First-principles data

formula; space group; method; result
In4ISe2S; Cm; rev-vdW-DF2; "unit cell volume 472.9 Å³; number of formula units Z 2"
GdY2N3; #164; SevenNet-l3i5+D3(BJ) (machine-learned potential); unit cell volume (Z = 1) 88.40 Å³
CoNiSb2; #99; DFT-PBEsol; "unit cell volume 65.94 Å³; number of formula units Z 1; volume per atom 16.48 Å³"
Magnéli phase Ti9O17; -; r²SCAN+U; "unit cell volume 551.7 Å³; number of formula units Z 2; volume per atom 10.61 Å³"
FeNi9Zn2; #123; DFT-r2SCAN; volume of the conventional unit cell (Z = 1) 131.6 Å³
HfSi2 (hafnium disilicide); #11; DFT-HSE06; "unit-cell volume 97.24 Å³; number of atoms in the cell 6"
Ca2RuNi2; #71; DFT-r2SCAN; "cell volume 185.3 Å³; number of atoms in the cell 10; volume per atom 18.53 Å³"
La2S3 (lanthanum sesquisulfide); #167; DFT-PBEsol; "unit cell volume (hexagonal axes) 855.8 Å³; number of formula units Z 6"